With DFT (LDA), we obtain for uvarovite garnet Cr2Ca3Si3O12 (remark: in its own antiferromagnetic order) a net magnetic moment of 0.00 μB per formula unit.

Calculations on La4ZnTe3 [R-3m] with rev-vdW-DF2 yield a net magnetic moment of 0.00 μB per formula unit.